Calculated properties

Compound	Functional	Remark	Result	lab value
Mo3Si/CdTe(001) Schottky contact	r2SCAN with HSE06 band edges	this method failed a lab check: a barrier's change between two contacts on one III–V crystal; this method failed a lab check: a barrier's change between two nitrides or other such compounds on Si or Ge	n-type SBH 0.35 eV; p-type SBH 0.89 eV	-
Rh(111) on ZrO2(−111) (baddeleyite structure)	r2SCAN+rVV10 with HSE06 band edges	-	n-type SBH 2.02 eV	-
Sc/CdS(0001) Schottky contact	r2SCAN with HSE06 band edges	this method failed a lab check: a barrier's change between two contacts on one III–V crystal; this method failed a lab check: a barrier's change between two nitrides or other such compounds on Si or Ge	n-type SBH -0.23 eV; p-type SBH 2.39 eV	-
ScSi on Si(111), with segregated Ti	r2SCAN with HSE06 band edges	this method failed its lab check	n-type SBH 0.39 eV; p-type SBH 0.73 eV	-
Fe5Si3 on Si(111)	r2SCAN with HSE06 band edges	-	n-type SBH 0.51 eV; p-type SBH 0.61 eV	-
amorphous Sr0.7Ge0.3O1.3 on Si	r2SCAN with hybrid band edges	a learned potential made the glass; this method failed its lab check	CBO (Sr0.7Ge0.3O1.3 relative to Si) 0.93 eV; VBO (Si relative to Sr0.7Ge0.3O1.3) 3.112 eV	-
Ta2GaC(0001)/MgO(100)	r2SCAN+rVV10 with HSE06 band edges	this method failed a lab check: a barrier's change between two metals on one substrate	n-type SBH 3.04 eV; p-type SBH 3.66 eV	-
NiGe/AlSb(001) Schottky contact	r2SCAN with HSE06 band edges	this method failed a lab check: a barrier's change between two contacts on one III–V crystal; this method failed a lab check: a barrier's change between two nitrides or other such compounds on Si or Ge	n-type SBH 0.983 eV; p-type SBH 0.588 eV	-
TaSi2(10-10)/Li3NbO4(110)	r2SCAN+rVV10 with HSE06 band edges	this method failed a lab check: a barrier's change between two metals on one substrate	n-type SBH 0.745 eV; p-type SBH 4.74 eV	-
hexagonal NbN(10-10)/InSe(0001) [P6_3/mmc]	r2SCAN+rVV10 with HSE06 band edges	this method failed a lab check: a barrier's change between two metals on one substrate	n-type SBH 1.00 eV; p-type SBH 0.12 eV	-
monoclinic MoO2(100)/Li2PdO2(001)	r2SCAN+rVV10 with HSE06 band edges	this method failed a lab check: a barrier's change between two metals on one substrate	n-type SBH 1.06 eV; p-type SBH 2.19 eV	-
Yb/Ge(111) Schottky contact	r2SCAN with HSE06 band edges	-	n-type SBH 0.34 eV; p-type SBH 0.31 eV	-
Pt(110)/YCuS2(001), lattice match 2	r2SCAN+rVV10 with HSE06 band edges	this method failed a lab check: a barrier's change between two metals on one substrate	n-type SBH 1.57 eV; p-type SBH 1.08 eV	-
GaAs channel with a HfO2 dielectric	r2SCAN with hybrid band edges	a learned potential made the glass; this method failed its lab check	CBO (HfO2 relative to GaAs) 2.20 eV; VBO (GaAs relative to HfO2) 2.80 eV	the interface of GaAs with HfO2: valence band offset = 2.1 eV (GaAs's edge is the higher); the interface of HfO2 with GaAs: conduction band offset = 1.9 eV (in size)
Ti(0001)/CaSb2O6(10-12), lattice match 3	r2SCAN+rVV10 with HSE06 band edges	this method failed a lab check: a barrier's change between two metals on one substrate	n-type SBH 0.720 eV; p-type SBH 4.08 eV	-
hexagonal NbN(10-10)/BaZnF4(010)	r2SCAN+rVV10 with HSE06 band edges	this method failed a lab check: a barrier's change between two metals on one substrate	n-type SBH 2.69 eV; p-type SBH 4.48 eV	-
LaCd(100)/ZrCoBi(100)	r2SCAN+rVV10 with HSE06 band edges	this method failed a lab check: a barrier's change between two metals on one substrate	n-type SBH 0.29 eV; p-type SBH 1.00 eV	-
Hf2Ga3/3C-SiC(100) Schottky contact	r2SCAN with HSE06 band edges	this method failed its lab check	n-type SBH 0.42 eV; p-type SBH 1.80 eV	-
Nb2Se3(10-1)/Ta2O5(111)	r2SCAN+rVV10 with HSE06 band edges	this method failed a lab check: a barrier's change between two metals on one substrate	n-type SBH 1.41 eV; p-type SBH 3.28 eV	-
PtGe2/Si(110) Schottky contact	r2SCAN with HSE06 band edges	-	n-type SBH 0.761 eV; p-type SBH 0.358 eV	-
rock-salt NbN(100)/Bi2Se3O10(110)	r2SCAN+rVV10 with HSE06 band edges	this method failed a lab check: a barrier's change between two metals on one substrate	n-type SBH 0.183 eV; p-type SBH 4.51 eV	-
Ni2Si(001)/SnO(001)	r2SCAN+rVV10 with HSE06 band edges	this method failed a lab check: a barrier's change between two metals on one substrate	n-type SBH 0.02 eV; p-type SBH 0.22 eV	-
CoPt(101)/hexagonal MoS2(0001)	r2SCAN+rVV10 with HSE06 band edges	this method failed a lab check: a barrier's change between two metals on one substrate	n-type SBH 0.558 eV; p-type SBH 0.888 eV	-
Os(0001) on CaWO4(001)	r2SCAN+rVV10 with HSE06 band edges	-	n-type SBH 1.49 eV	-